We ran r2SCAN+rVV10 on a random alloy of Cd0.939Pb0.061Te in F-43m and found that its atomic volume is 35.1 Å3/atom.
When chalcopyrite cadmium germanium phosphide (+4.5% biaxial (001) strain at constant perpendicular cell length) is calculated with CHGNet 0.3.0 (machine-learned potential), the strain energy Es is 28.55 meV/atom and the avg. in-plane stress (+ = tension) is 4.137 GPa.
When Fe_Ir in lithium strontium iridium oxide LiSr3IrO6 in R-3c, no. 167 (1 out of 4) is calculated with r2SCAN, the substitution energy E_sub is -1.48 eV.
We ran r2SCAN+SOC on conduction-band electrons in GeSi2O6 in C2/c, no. 15 and found that its absolute Seebeck coefficient S(T = 600 K) at doping level N = 1e+18 cm⁻³ is -508 μV/K, its absolute Seebeck coefficient S(T = 600 K) at doping level N = 1e+19 cm⁻³ is -312 μV/K and its absolute Seebeck coefficient S(T = 600 K) at doping level N = 1e+20 cm⁻³ is -135 μV/K.
We ran LDA on COSe in R3m (+1.5% biaxial strain in the (10-10) plane) and found that its computed band gap is 3.46 eV.
We ran r2SCAN on intermetallic MgPtZn2 in Pmmn, no. 59 and found that its unscreened Drude ħω_p is 6.73 eV, its unscreened plasma energy (minimum over polarisation directions) is 5.86 eV, its lowest plasmon energy is 13.44 eV, its plasmonic quality factor −ε1/ε2 at 633 nm is 1.1, its solar-weighted absorptance of an optically thick sample is 29 % and its luminous transmittance T_lum for a 10 nm thin film is 39 %.
When barium nickelate (BaNiO3) in P6_3mc, no. 186 (under biaxial strain of -1% in the (0001) plane) is calculated with r2SCAN (remark: doubtful), the lowest optical-branch frequency at the BZ center (negative for an imaginary mode) is 35.23 cm^-1, the average high-frequency dielectric constant is 5.637 and the zero-frequency electronic refractive index (directional average) is 2.374.
We ran r2SCAN on Mg3Au13 in P4mm and found that its density of states at the Fermi level is 0.25 per eV per atom.
When intermetallic SrCuBi2 in P4/nmm, no. 129 is calculated with r2SCAN+rVV10, the luminous transmittance T_lum for a 10 nm thin film is 64 %, the bandwidth of hyperbolic dispersion is 0.38 eV and the average imaginary part of the interband relative permittivity (800–2500 nm) is 20.
When Ba2MgSn in Fm-3m is calculated with r2SCAN, the density of states at the Fermi level is 0.18 per eV per atom.
When intermetallic CaLaRhAu in Amm2, no. 38 is calculated with r2SCAN, the real part of the relative permittivity at 633 nm is -2.4 and the imaginary part of the dielectric function at 633 nm is 20.
We ran r2SCAN on thallium dihydrogen arsenate (TlH2AsO4) in Fdd2, no. 43 and found that its convex hull distance ΔE_hull is 0.0 meV/atom, its atomisation energy per atom is 3.80 eV atom⁻¹, its ρ is 5.04 g/cm^3 and its heat of formation with spin-orbit effects included is -1.154 eV atom⁻¹.
When the interface between Co(0001) and baddeleyite-type HfO2(001) is calculated with r2SCAN+rVV10 (remark: this method failed a lab check: a work of adhesion's change between two substrates), the work of separation is 1.57 J m⁻², the W_adh (upper limit 2 × metal surface energy) is 1.57 J m⁻² and the contact angle (CA) is 113 degrees.
We ran r2SCAN+SOC on Zn2SbTi3O8 in R-3m, no. 166 (under biaxial strain of -1% in the (10-10) plane) and found that its computed band gap is 0.00 eV.
We ran r2SCAN on intermetallic TiMo5Ga2 in P-4m2, no. 115 and found that its Ti-site Vzz is 0.92 ×10²¹ V/m², its quadrupole asymmetry parameter for titanium is 0.00, its absolute value of the nuclear quadrupole coupling constant of titanium is 5.47 MHz, its frequency of the uppermost Ti NQR line is 1.17 MHz, its Ga-site Vzz is -0.67 ×10²¹ V/m² and its quadrupole asymmetry parameter for gallium is 0.01.
When CaCuTeF in P4/nmm, no. 129 is calculated with vdW-DF3-opt2, the formation energy is -1.92 eV atom⁻¹.